Simulation summary

Ca5 Ir3 O12 (#189)
functional: DFT-PBEsol
unit cell volume (Z = 1): 239.6 Å³

Bi1 In2 Sb1 (#115)
functional: DFT-PBE
unit cell volume (4 atoms): 153.4 Å³